Simulation summary

Q: What does MACE-MPA-0 (machine-learned potential) give for GaAl4BN6 (space group P3m1)?
A: The conventional cell volume is 120.9 Å³ and the number of atoms in the cell is 12.

Task: estimate the WC result for Ti3TaGe2 (space group P-3m1).
Answer: conventional cell volume 93.26 Å³, number of formula units Z 1 and volume per atom 15.54 Å³

Q: What does HSE06+D3 give for Bi2Se2S (space group C2/m)?
A: The conventional cell volume (Z = 2) is 280.8 Å³.

Q: What does r2SCAN meta-GGA give for TiNbAs2 (space group P2_1/m)?
A: The conventional cell volume (Z = 2) is 143.4 Å³.

Task: estimate the r2SCAN meta-GGA result for CaNi2As2 (space group I4/mmm).
Answer: conventional cell volume (Z = 2) 163.4 Å³

Q: What does r²SCAN+rVV10 give for Nd2Pd3Sb4 (space group P4/nmm)?
A: The conventional cell volume (18 atoms) is 418.3 Å³ and the volume per atom is 23.24 Å³.

Task: estimate the r²SCAN+rVV10 result for antimony telluride (space group Pnma).
Answer: conventional cell volume 673.4 Å³ and number of formula units Z 4

Q: What does DFT (PBEsol) give for MoFeCo3Cu3 (space group P-4m2)?
A: The conventional cell volume is 90.42 Å³ and the number of atoms in the cell is 8.

Task: estimate the r2SCAN meta-GGA result for Zr3AuAl3Ge2 (space group P-62m).
Answer: conventional cell volume (9 atoms) 160.7 Å³

Task: estimate the r2SCAN meta-GGA result for Ti2NbB6 (space group P6/mmm).
Answer: conventional cell volume (Z = 1) 78.75 Å³

Q: What does HSE06 hybrid DFT give for Mn4NiC2As (space group P-6m2) (remark: doubtful)?
A: The conventional cell volume (8 atoms) is 97.02 Å³.

Task: estimate the r²SCAN+D3(BJ) result for InSiS3 (space group P-31m).
Answer: conventional cell volume (Z = 2) 217.4 Å³

Task: estimate the r2SCAN meta-GGA result for LiYAuGe2 (space group I-4m2).
Answer: conventional cell volume 184.8 Å³, number of atoms in the cell 10 and volume per atom 18.48 Å³

Q: What does DFT (PBE) give for CuS (space group P63/mmc)?
A: The conventional cell volume is 59.84 Å³ and the number of atoms in the cell is 4.

Q: What does PET-MAD-S 1.6 (machine-learned potential) give for Ga2AlN2P (space group Imm2)?
A: The conventional cell volume is 164.1 Å³ and the number of formula units Z is 2.

Task: estimate the r²SCAN+U result for SrV7O12 (space group C2/m).
Answer: conventional cell volume 417.6 Å³ and number of atoms in the cell 40